Computed values

NaAgInF6 (P42nm); r²SCAN; total magnetic moment 0.00 μB/formula unit
Cu8Fe4Sc4Ti2O21 (#1); r2SCAN+U (remark: the magnetic order is undecided); total magnetic moment 8.00 μB/formula unit
FeRuGa (P1); HSE06 (remark: another spin order may be lower); total magnetic moment 3.32 μB/formula unit
MnTiI5 (C2/m); r2SCAN+U+rVV10 (remark: the magnetic order is undecided); total magnetic moment 6.00 μB/formula unit
CsNaPdBi2 (Cmcm); r2SCAN+rVV10; total magnetic moment 0.00 μB/formula unit
Fe5PdNi6 (#65); vdW-DF2; total magnetic moment 16.63 μB/formula unit
TiNb2MoCo8 (#115); PBE (remark: doubtful; another spin order may be lower); total magnetic moment 5.40 μB/formula unit
NaZr2Cl6F2 (Immm); r2SCAN+rVV10; total magnetic moment 0.00 μB/formula unit
Cu4ScO5 (#87); r2SCAN+rVV10; total magnetic moment 3.0 μB/formula unit
Ti3Fe4Si (P4/mmm); r²SCAN; total magnetic moment 0.00 μB/formula unit
Gd2Pd2Pt5 (#12); r²SCAN; total magnetic moment 14.12 μB/formula unit
CoAg (#194); LAK (remark: another spin order may be lower); total magnetic moment 1.75 μB/formula unit
Heusler Ni2MnSn; PBE; total magnetic moment 4.04 μB/formula unit
RbBiO2 (#15); r²SCAN; total magnetic moment 0.00 μB/formula unit
ZrO(NO2)2 (#44); r2SCAN+rVV10; total magnetic moment 0.00 μB/formula unit
InGaAl2Sb4 (#121); r²SCAN; total magnetic moment 0.00 μB/formula unit
UV2O8 (#62); r²SCAN; total magnetic moment 0.00 μB/formula unit
LaSmCu2O4 (R-3m); HSE06 (remark: 4f moments left out); total magnetic moment 0.00 μB/formula unit
NaLiMgCoF6 (#146); HSE06 (remark: another spin order may be lower); total magnetic moment 3.0 μB/formula unit
BaCeO3 (#62); r²SCAN; total magnetic moment 0.00 μB/formula unit
Sr2La2O5 (Cmce); PBEsol; total magnetic moment 0.00 μB/formula unit
Cu2MnCl4 (I-4); PBEsol+SOC (remark: other calculations of this phase find no net moment); total magnetic moment 5.00 μB/formula unit
SnSb (#160); r2SCAN+rVV10; total magnetic moment 0.00 μB/formula unit
BiNiO4 (#109); r2SCAN+U; total magnetic moment 1.00 μB/formula unit
GaI (#63); rev-vdW-DF2; total magnetic moment 0.00 μB/formula unit
FeIr6Pt (P4/mmm); PBEsol (remark: another spin order may be lower); total magnetic moment 2.32 μB/formula unit
KRh2Pb2 (#139); PBE; total magnetic moment 0.00 μB/formula unit
BaAu2In2 (#62); r²SCAN; total magnetic moment 0.00 μB/formula unit
W2Co21B6 (Fm-3m); r²SCAN; total magnetic moment 24.61 μB/formula unit
Gd2UO6 (Immm); r²SCAN; total magnetic moment 0.00 μB/formula unit
CsTlCu2Ge2Se6 (#103); HSE06; total magnetic moment 0.00 μB/formula unit
Mn2Ru3Si3 (#55); PBE (remark: another spin order may be lower); total magnetic moment 4.68 μB/formula unit